First-principles data

compound & symmetry & case & functional & result \\
\hline
GaBPSb & P3m1 & -4.5% uniaxial strain along [0001], other dimensions held & PBEsol & mean distance to the nearest neighbour 2.115 Å; shortest distance from B to its first shell of neighbours 1.943 Å; longest distance from B to its first shell of neighbours 1.943 Å \\
manganese distannide(1 0 1) surface & I4/mcm & film thickness 8.2 Å & PBEsol & mean distance to the nearest neighbour 2.655 Å; distance between the film's outermost nuclei 6.825 Å; shortest distance between two atoms 2.595 Å \\
In4Se3S & Cm & 2D sheet, layer count 2 & r2SCAN+D3(BJ) & mean distance to the nearest neighbour 2.599 Å; height between the outermost atoms 13.78 Å; mean spacing of the layers 8.404 Å \\
AgCuGe2 & P-3m1 & lattice fixed to that of AgCuSn2 & PBEsol & mean distance to the nearest neighbour 2.618 Å; mean distance from the Ge site to its 6 nearest neighbours 2.787 Å \\
PdPt2Co3O6 & C2/m & (010) surface, 4.2 Å film & PBEsol & mean distance to the nearest neighbour 1.860 Å; distance between the film's outermost nuclei 2.801 Å; shortest distance between two atoms 1.820 Å \\
SrCd2P2 & P-3m1 & lattice fixed to that of SrZn2P2 & PBEsol & mean distance to the nearest neighbour 2.576 Å; mean distance from the Cd site to its 4 nearest neighbours 2.547 Å \\
InBN2 & P-4m2 & biaxially strained by +1% in the (001) plane, cell otherwise fixed & PBEsol & mean distance to the nearest neighbour 1.787 Å; shortest distance from B to its first shell of neighbours 1.677 Å; longest distance from B to its first shell of neighbours 1.677 Å \\
LiHg & Pm-3m & lattice fixed to that of LiAg & PBEsol & mean distance to the nearest neighbour 2.688 Å; mean distance from the Hg site to its 8 nearest neighbours 2.688 Å \\